Simulation summary

1. hR3-CaSi2: r2SCAN + spin-orbit coupling (remark: The undoped crystal's own electrons and holes change the coefficient by 10 μV/K or more up to 10²⁰ per cm³ at 300 K, up to 10²¹ at 600 K and up to 10²¹ at 900 K, and the second set's often at heavier doping and lower temperature too. Those values, of which some even have their sign reversed, hang on the overlap, and on giving electrons and holes the same relaxation time. r2SCAN can close a real gap) ratio of electrical conductivity to relaxation time at room temperature without doping 89 ×10¹⁸ per Ω m s, ratio of electrical conductivity to relaxation time at 600 K without doping 92 ×10¹⁸ per Ω m s, ratio of electrical conductivity to relaxation time at 900 K without doping 96 ×10¹⁸ per Ω m s
2. junction between In0.5625Al0.4375As and GaSb, coherently strained to (110)-oriented GaSb: HSE06 + spin-orbit coupling CBO (GaSb relative to In0.5625Al0.4375As) 0.623 eV, VBO (In0.5625Al0.4375As relative to GaSb) -0.717 eV, computed energy gap of In0.5625Al0.4375As 0.687 eV, computed energy gap of GaSb 0.593 eV
3. tetragonal Ba4MgAl (P4/mmm), on the lattice of Ba4MgIn: DFT-PBEsol wavenumber of the lowest-lying optical phonon at the Brillouin zone centre (negative if imaginary) 28.65 1/cm
4. rhombohedral Cs2NaAl3F12 (R-3m): DFT-r2SCAN (remark: has imaginary modes) frequency of the most unstable phonon mode -12 1/cm, maximum phonon frequency 776 1/cm, highest long-wavelength LO phonon frequency ω_LO 776 1/cm
5. orthorhombic Zr3PdPt2Zn2Al (Amm2): DFT-r2SCAN interband part of Im ε(ω) at a photon energy of 3 eV 13, interband part of Im ε(ω) at a photon energy of 5 eV 11
6. triclinic BaGa2SiS6 (P1), valence-band holes: r2SCAN + spin-orbit coupling (S²σ/τ)_max at room temperature 20 ×10¹⁰ W/(m K² s), (S²σ/τ)_max at T = 600 K 26 ×10¹⁰ W/(m K² s), (S²σ/τ)_max at T = 900 K 28 ×10¹⁰ W/(m K² s)
7. tetragonal NiRu2Ga3 (P4/mmm): DFT-r2SCAN EFG V_zz (Ni) -4.24 ×10²¹ V/m², EFG asymmetry parameter η at the Ni site 0.00, magnitude of e²qQ/h at the Ni site 16.6 MHz, Ni NQR frequency ν_NQR (highest line) 8.30 MHz, EFG V_zz (Ru) 0.67 ×10²¹ V/m², EFG asymmetry parameter η at the Ru site 0.00
8. triclinic C4H6N4O3S2 (P-1), at 2 GPa: rev-vdW-DF2 computed VBM–CBM gap 3.12 eV